Computed values

With SCAN, we obtain for SnPtS4 (space group P2/m) (remark: doubtful: it includes the strain energy of another functional's geometry) a formation energy of -0.52 eV/atom.
Calculations on C12H18N4O6 (space group P21/c) with r²SCAN+rVV10 yield a formation energy of -0.26 eV/atom.
Calculations on Mn5YGe3 (space group Cmcm) with r²SCAN yield a formation energy of -0.33 eV/atom.
With r²SCAN, we obtain for K3LiMgTi4Te9 (space group P3m1) a formation energy of -1.01 eV/atom.
Calculations on CuAuLu2 (space group Pmc21) with vdW-DF-C09 (remark: doubtful: it includes the strain energy of another functional's geometry) yield a formation energy of -0.55 eV/atom.
With PBEsol, we obtain for Nb4GePN2 (space group P-6m2) a formation energy of -0.94 eV/atom.
With PBEsol, we obtain for Al2MnFe (space group P4/mmm) a formation energy of -0.30 eV/atom.
With r²SCAN, we obtain for Sr3InP3 (space group Pnma) a formation energy of -1.16 eV/atom.
With PBEsol, we obtain for Cu6PtPdCd4 (space group R-3m) a formation energy of -0.11 eV/atom.
With r²SCAN, we obtain for CdAgScP2 (space group P3m1) a formation energy of -0.63 eV/atom.
Calculations on GaHgCl4 (space group P-1) with SCAN+rVV10 (remark: doubtful: it includes the strain energy of another functional's geometry) yield a formation energy of -1.13 eV/atom.
With r²SCAN+rVV10, we obtain for Rb3P2Cl9 (space group P-3m1) a formation energy of -1.47 eV/atom.